DFT results

- trigonal Cs<sub>3</sub>NaAg<sub>2</sub>F<sub>9</sub> in P-3m1: r²SCAN shifted to the HSE06 gap calculated offset of the absorption onset above the band gap 0.06 eV, direct absorption edge (α = 10 μm⁻¹) 1.22 eV, direct absorption coefficient at 589 nm 43 per μm, maximum theoretical PV efficiency for a 0.5-micrometer-thick absorber (direct absorption only) 29.7 %
- YAgP2Se6 in P-31c: r²SCAN+rVV10 shifted to the HSE06 gap calculated offset of the absorption onset above the band gap 0.18 eV, direct absorption edge (α = 10 μm⁻¹) 3.00 eV, direct absorption coefficient at 589 nm 0.00 per μm, maximum theoretical PV efficiency for a 0.5-micrometer-thick absorber (direct absorption only) 10.1 %
- tetragonal Cs<sub>2</sub>AgCl<sub>7</sub> in I4/mmm: r²SCAN+rVV10 shifted to the HSE06 gap calculated offset of the absorption onset above the band gap 0.11 eV, direct absorption edge (α = 10 μm⁻¹) 1.81 eV, maximum theoretical PV efficiency for a 0.5-micrometer-thick absorber (direct absorption only) 25.7 %
- rhombohedral K<sub>2</sub>PbHgBr<sub>6</sub> in R3: r²SCAN+rVV10 shifted to the HSE06 gap calculated offset of the absorption onset above the band gap 0.65 eV, direct absorption edge (α = 10 μm⁻¹) 2.82 eV, direct absorption coefficient at 589 nm 0.00 per μm, maximum theoretical PV efficiency for a 0.5-micrometer-thick absorber (direct absorption only) 5.0 %
- tetragonal BaSeS<sub>2</sub> in P-42<sub>1</sub>m: r²SCAN+rVV10 shifted to the HSE06 gap calculated offset of the absorption onset above the band gap 0.37 eV, direct absorption edge (α = 10 μm⁻¹) 3.28 eV, direct absorption coefficient at 589 nm 0.00 per μm, maximum theoretical PV efficiency for a 0.5-micrometer-thick absorber (direct absorption only) 10.3 %
- monoclinic K<sub>2</sub>CeTbTe<sub>4</sub> in P2/m: r²SCAN+rVV10 shifted to the HSE06 gap (remark: 4f levels left out) calculated offset of the absorption onset above the band gap 1.01 eV, direct absorption edge (α = 10 μm⁻¹) 3.50 eV, direct absorption coefficient at 589 nm 0.25 per μm, maximum theoretical PV efficiency for a 0.5-micrometer-thick absorber (direct absorption only) 7.3 %
- HgZnSe2 in Pmn21: r²SCAN+rVV10 shifted to the HSE06 gap calculated offset of the absorption onset above the band gap 0.09 eV, direct absorption edge (α = 10 μm⁻¹) 2.50 eV, direct absorption coefficient at 589 nm 7.6 per μm, maximum theoretical PV efficiency for a 0.5-micrometer-thick absorber (direct absorption only) 25.2 %
- orthorhombic Ca<sub>3</sub>PbSe<sub>4</sub> in Cmmm: r²SCAN shifted to the HSE06 gap+SOC calculated offset of the absorption onset above the band gap 0.03 eV, direct absorption edge (α = 10 μm⁻¹) 3.13 eV, direct absorption coefficient at 589 nm 0.00 per μm, maximum theoretical PV efficiency for a 0.5-micrometer-thick absorber (direct absorption only) 10.7 %
- anti-K2NiF4-type Ba<sub>4</sub>Bi<sub>2</sub>O: r²SCAN+rVV10 shifted to the HSE06 gap calculated offset of the absorption onset above the band gap 0.02 eV, direct absorption edge (α = 10 μm⁻¹) 1.91 eV, direct absorption coefficient at 589 nm 15 per μm, maximum theoretical PV efficiency for a 0.5-micrometer-thick absorber (direct absorption only) 30.7 %
- MnP4 in Cc: r²SCAN shifted to the HSE06 gap calculated offset of the absorption onset above the band gap 0.23 eV, direct absorption edge (α = 10 μm⁻¹) 2.30 eV, direct absorption coefficient at 589 nm 8.3 per μm, maximum theoretical PV efficiency for a 0.5-micrometer-thick absorber (direct absorption only) 22.2 %
- monoclinic Ac<sub>4</sub>N<sub>2</sub>Te<sub>2</sub>Se in C2/m: r²SCAN+rVV10 shifted to the HSE06 gap calculated offset of the absorption onset above the band gap 0.42 eV, direct absorption edge (α = 10 μm⁻¹) 3.31 eV, direct absorption coefficient at 589 nm 3.8 per μm, maximum theoretical PV efficiency for a 0.5-micrometer-thick absorber (direct absorption only) 18.1 %
- tetragonal Sr<sub>6</sub>N<sub>2</sub>Po<sub>3</sub> in I4/mmm: r²SCAN+rVV10 shifted to the HSE06 gap calculated offset of the absorption onset above the band gap 0.19 eV, direct absorption edge (α = 10 μm⁻¹) 2.88 eV, direct absorption coefficient at 589 nm 7.4 per μm, maximum theoretical PV efficiency for a 0.5-micrometer-thick absorber (direct absorption only) 28.3 %
- Ba3YMo2O9 in C2/m: r²SCAN+U shifted to the HSE06 gap calculated offset of the absorption onset above the band gap 0.38 eV, direct absorption edge (α = 10 μm⁻¹) 3.03 eV, direct absorption coefficient at 589 nm 6.5 per μm, maximum theoretical PV efficiency for a 0.5-micrometer-thick absorber (direct absorption only) 23.2 %
- triclinic C<sub>17</sub>H<sub>15</sub>BF<sub>2</sub>N<sub>2</sub>O<sub>2</sub> in P-1: r²SCAN+rVV10 shifted to the HSE06 gap calculated offset of the absorption onset above the band gap 0.00 eV, direct absorption edge (α = 10 μm⁻¹) 2.56 eV, direct absorption coefficient at 589 nm 0.00 per μm
- orthorhombic UTeBr in Pmmn: r²SCAN+rVV10 shifted to the HSE06 gap calculated offset of the absorption onset above the band gap 0.04 eV, direct absorption edge (α = 10 μm⁻¹) 1.76 eV, direct absorption coefficient at 589 nm 22 per μm, maximum theoretical PV efficiency for a 0.5-micrometer-thick absorber (direct absorption only) 28.1 %
- C36H26Cl2N2O8 in P-1: r²SCAN+rVV10 shifted to the HSE06 gap calculated offset of the absorption onset above the band gap 0.14 eV, direct absorption edge (α = 10 μm⁻¹) 2.96 eV, direct absorption coefficient at 589 nm 0.00 per μm, maximum theoretical PV efficiency for a 0.5-micrometer-thick absorber (direct absorption only) 5.7 %